Compound & Space group & Case & Method & Result \\
\hline
Pb4CdS3Se2 & No. 107 & +2.25% biaxial strain in the (110) plane & PBEsol & min. optical phonon freq. at Γ (imag. as negative) -49.15 cm^-1 \\
Rb2LaNpS4 & P2/m & - & r2SCAN+rVV10 & electron band mass 0.74 m_e \\
V12CuAl3 & No. 47 & - & r2SCAN & magnetic moment per atom 0.00 Bohr magnetons per atom \\
4H-gold & No. 194 & - & r2SCAN & electronic density of states N(EF) with SO coupling 0.29 per eV per atom \\